Computed values

Formula, Space group, Method, Result
La₆ScAg₅, Cmmm, r2SCAN, stiffness matrix element C44 16.8 GPa; stiffness matrix element C55 22.6 GPa; stiffness matrix element C66 11.9 GPa
LuNiGa4, Cmcm, r2SCAN, stiffness matrix element C44 47.9 GPa; stiffness matrix element C55 71.2 GPa; stiffness matrix element C66 49.4 GPa
ScTa₄Fe₅, P4/mmm, r2SCAN, stiffness matrix element C11 314 GPa; stiffness matrix element C12 113 GPa; stiffness matrix element C13 109 GPa; stiffness matrix element C33 280 GPa; stiffness matrix element C44 63.3 GPa; stiffness matrix element C66 71.7 GPa
Ti₂VAl, Fm-3m, r2SCAN, stiffness matrix element C11 169 GPa; stiffness matrix element C12 96.3 GPa; stiffness matrix element C44 89.8 GPa
CuNiF4, P21/c, r2SCAN+U, stiffness matrix element C44 46.4 GPa; stiffness matrix element C55 34.1 GPa; stiffness matrix element C66 83.9 GPa; stiffness matrix element C15 14.6 GPa; stiffness matrix element C25 -4.3 GPa; stiffness matrix element C35 15.7 GPa
BaScIn, P4/nmm, r2SCAN, stiffness matrix element C11 68.2 GPa; stiffness matrix element C12 7.4 GPa; stiffness matrix element C13 22.4 GPa; stiffness matrix element C33 48.6 GPa; stiffness matrix element C44 13.8 GPa; stiffness matrix element C66 27.1 GPa
V₂AlC, R3m, r2SCAN, stiffness matrix element C11 357 GPa; stiffness matrix element C12 87.1 GPa; stiffness matrix element C13 109 GPa; stiffness matrix element C33 346 GPa; stiffness matrix element C44 151 GPa; stiffness matrix element C14 -19.3 GPa
Sr(ClO₄)₂·4H₂O, P-1, r2SCAN+rVV10, stiffness matrix element C44 11.8 GPa; stiffness matrix element C55 8.5 GPa; stiffness matrix element C66 11.4 GPa; stiffness matrix element C14 0.6 GPa; stiffness matrix element C15 -1.0 GPa; stiffness matrix element C16 0.4 GPa
Sc₂SbSe, Pmmn, r2SCAN, stiffness matrix element C11 117 GPa; stiffness matrix element C12 51.1 GPa; stiffness matrix element C13 42.7 GPa; stiffness matrix element C22 144 GPa; stiffness matrix element C23 55.8 GPa; stiffness matrix element C33 122 GPa
GdRuO4, P-1, r2SCAN, stiffness matrix element C11 309 GPa; stiffness matrix element C12 119 GPa; stiffness matrix element C13 123 GPa; stiffness matrix element C22 323 GPa; stiffness matrix element C23 95.1 GPa; stiffness matrix element C33 219 GPa
KNdSiS4, P21, r2SCAN+rVV10 and r2SCAN, stiffness matrix element C46 -0.7 GPa
Sc₂HfTiP₄, P2/m, r2SCAN, stiffness matrix element C44 101 GPa; stiffness matrix element C55 100 GPa; stiffness matrix element C66 81.0 GPa; stiffness matrix element C15 -29.5 GPa; stiffness matrix element C25 29.4 GPa; stiffness matrix element C35 0.0 GPa